At the DFT (r2SCAN) level, Mn11Si5 (Amm2) shows a net magnetization of 1.51 μB per atom.
At the DFT (r2SCAN) level, TiFeNiZn (F-43m) shows a net magnetization of 0.00 μB per atom.
According to DFT (r2SCAN), Ti8Pt7Al15 (Imm2) has a net magnetization of 0.03 μB per atom.
According to r2SCAN+U, Al2CrMoO6 (P-3m1) has a net magnetization of 0.30 μB per atom.
At the r2SCAN+rVV10 level, KSr2YTe4 (Cmmm) shows a net magnetization of 0.00 μB per atom.
At the r2SCAN+U level, K4Ni3O6 (P1) shows a net magnetization of 0.00 μB per atom.
At the DFT-PBEsol level, the (010) surface of Co6Ni3Cu (Amm2) (12.3 Å film) shows a net magnetization of 1.22 μB per atom.
According to DFT (r2SCAN), the (1 1 0) face of Ti2CrCo (Fm-3m) (d_slab = 4.2 Å) (remark: doubtful) has a net magnetization of 0.74 μB per atom.
At the DFT (r2SCAN) level, Fe2Pt4Cu3 (C2/m) shows a net magnetization of 0.86 μB per atom.
According to r2SCAN+rVV10, LiTl3U2Se6 (C2/m) has a net magnetization of 0.33 μB per atom.
According to r2SCAN+rVV10, Na3La2UTe6 (C2/m) has a net magnetization of 0.00 μB per atom.
According to r2SCAN+rVV10, C12H8CuN4O2 (P-1) has a net magnetization of 0.04 μB per atom.